Simulation summary

Pa2Ru5B4 (Fmmm) by r²SCAN => unit cell volume 595.8 Å³, number of formula units Z 4, volume per atom 13.54 Å³
alpha-silver orthovanadate by r²SCANh => unit cell volume (Z = 4) 465.6 Å³